Computed values

triclinic Cd$_{2}$SnPbPSb$_{3}$ in No. 1; LDA; cell volume (Z = 1) 250.1 Å³